Computed values

AM05 predicts that Pb11SnAg2Ni6 in Pm (remark: doubtful: it includes the strain energy of another functional's geometry) has a ΔHf of 0.1 eV atom⁻¹.
r²SCAN+rVV10 predicts that a film of trigonal SrZn2As2(0001) on cubic GaAs(111)A, lattice match 3 has an interface separation energy of 0.950 J m⁻², a shortest film–substrate distance of 2.55 Å and an interface dipole (ID) of 0.161 eV.
HSE06 predicts that Mo6Th2SrK2O24 in P-1 has a net magnetic moment μ of 0.0 μB/atom.
r²SCAN+rVV10 gives RbGe2SiP3 in Pmc2_1 an energy above the convex hull of 56 meV/atom, a cohesive energy of 3.75 eV atom⁻¹ and a density of 3.23 g cm⁻³.
r2SCAN predicts that TcSr2K3O6 in C2/m has a shortest Tc–O bond length of 1.98 Å, a shortest Sr–O bond length of 2.46 Å and a shortest K–O bond length of 2.62 Å.
r2SCAN predicts that VFe3Si2 in C2/m has a max. atomic moment of 0.96 Bohr magnetons, a μ0M of 0.00 T and a magnitude of the spin polarisation P at the Fermi energy of 0.00 %.
r2SCAN predicts that GaCu3Y4 in R-3m has a N(EF) of 0.63 per eV per atom.
r2SCAN gives Rh3Te8 in R-3 an energy below which phonons contribute half of the electrical resistivity at 77 K of 11 meV.
LDA predicts that Bi3Hg4Rb in P4/mmm (remark: doubtful) has a DOS near EF (about ±0.2 eV) of 0.436 states/eV per atom.
r2SCAN predicts that NbGdNaKO5(101) in P4/nmm (terminated by a half-occupied layer of Na over 2 O, from the bulk band edges) has a surface electron affinity χ of 0.5 eV.
r2SCAN predicts that TaAl14 in P42/mnm has an absorption cross section per particle volume (C_abs/V) for a small sphere immersed in water, 400 to 700 nm of 5.7 μm²/μm³ and an absorption cross section per particle volume (C_abs/V) for a small sphere immersed in water, 700 to 1350 nm of 1.7 μm²/μm³.
r2SCAN predicts that AlInPt2 in Pmmm has a Re εr at 633 nm wavelength of -7.3 and an imaginary part of the relative permittivity at 633 nm of 17.
PBEsol predicts that wurtzite InP in P63mc has a frequency of the lowest Γ-point optical mode (negative values denote imaginary frequencies) of 50.23 cm⁻¹.
HSE06 predicts that LuHCl in R-3m has a theoretical E_gap of 0.0 eV.
r2SCAN predicts that the (210) surface of SrCaSn in Pnma has a specific surface energy of 0.7 J m⁻².
r2SCAN predicts that Ba2Ta6O21Te2(001) in C2/m (terminated by a half-occupied layer of O over Ba) has a surface relaxation Δz of the outer O atoms (relative to the slab center, outward positive) of -0.15 Å.
r2SCAN predicts that Ag5Mg7Sr in Imm2 has a ρλ figure of merit along the worst transport axis of 14.8 ×10⁻¹⁶ Ω m².
PBE0 predicts that HgPtF6 in R-3 (on the lattice of NiHgF6) has a theoretical E_gap of 4.7 eV.
r2SCAN predicts that μ-Ni6Nb7 has a number of 4d electrons per niobium atom in filled states of 4.3, a mean energy of the filled niobium 4d states measured from the Fermi level of -2.31 eV, a number of 3d electrons per nickel atom in filled states of 8.7 and a mean energy of the filled nickel 3d states measured from the Fermi level of -2.44 eV.
derived from HSE06, and from the study of self-trapping (r²SCAN, with the carrier's self-interaction removed), with any spin-orbit correction gives Dy10TiSi9O34 in Cm (remark: 4f levels left out) a theoretical conduction band minimum relative to the small hole polaron level, with any spin-orbit correction to Eg of 1.32 eV.
r2SCAN gives PdY3H5 in Pmmm a first-step weight loss due to H2 release of 0.12 %.
r²SCAN+rVV10 gives ZrHTeBr in R3m an energy separation between the two highest valence bands of 0.17 eV.
r2SCAN predicts that CuIr2Mg3Y3 in P-62m has an absorption cross section per particle volume (C_abs/V) for a small sphere immersed in water, 400 to 700 nm of 16 μm²/μm³ and an absorption cross section per particle volume (C_abs/V) for a small sphere immersed in water, 700 to 1350 nm of 4.9 μm²/μm³.
r2SCAN gives CuBiO2 in C2/m (remark: without LO-TO splitting) a maximum zone-center phonon frequency (no LO-TO splitting) of 662 cm⁻¹.